compound & space group & case & functional & electronic specific-heat coefficient γ [mJ/(mol K²)] \\
\hline
dinickel germanide (Ni2Ge) & P6_3/mmc & - & PBEsol+DMFT & 5.628 \\
Pd2Co8Ni & C2/m & - & PBEsol+DMFT & 307.7 \\
SnPd2Au & P3m1 & keeping the AuAg2Sn lattice & PBEsol+DMFT & 4.476 \\
AlNiCoTi & F-43m & - & PBEsol+DMFT & 14.192 \\
InNi2PdSb & P3m1 & biaxial ε_∥ = +1%, (0001) plane & PBEsol+DMFT & 8.250 \\
CuS & P42/mmc & - & PBEsol+DMFT & 1.576 \\
ZrCoGe & P4/nmm & - & PBEsol+DMFT & 8.658 \\
(100)-oriented Ni2BaSi surface & Pmmn & 4.0 Å thin film & PBEsol+DMFT & 4.496 \\
(001)-oriented Co5Se8 surface & F-43m & 4.8 Å thin film & PBEsol+DMFT & 23.07 \\
Ni3Sb & Pm-3m & - & PBEsol+DMFT & 16.124 \\
Rh3NbTi2 & P4/mmm & - & PBEsol+DMFT & 19.326 \\
GaMn4C2As & P-6m2 & at 3 gigapascals & PBEsol+DMFT & 147.84 \\
Ga2NiSe4 & I-42m & - & PBEsol+DMFT & 24.521 \\
Nb2Ta4C3 & P3m1 & - & PBEsol+DMFT & 4.905 \\
(100)-oriented Fe2GdB2 surface & I4/mmm & 7.2 Å thin film & PBEsol+DMFT & 40.405 \\
Cu2Co3 & R-3m & - & PBEsol+DMFT & 47.640 \\
PtTiGe & P2_1/m & - & PBEsol+DMFT & 6.264 \\
CoFeB2 & P1 & - & PBEsol+DMFT & 13.328 \\
NbZrCN & Pmma & - & PBEsol+DMFT & 1.912 \\
Ni2Pt5 & I4/mmm & uniaxial [110] strain of +1% & PBEsol+DMFT & 40.964 \\
TiZrHfN3 & C2 & - & PBEsol+DMFT & 6.258 \\
VNbCN & I41md & - & PBEsol+DMFT & 10.216 \\
AgNiCo8 & P3m1 & - & PBEsol+DMFT & 146.3 \\
ZnFe2RuC & P4/mmm & at 10 gigapascals & PBEsol+DMFT & 67.55 \\